First-principles data

| Compound | Space group | Functional | me* [m0] |
|---|---|---|---|
| SbGaSSe2 | No. 160 | r²SCAN+D3(BJ) | 0.22 |
| C13H16N2O3 | No. 2 | r²SCAN+rVV10 | 15.00 |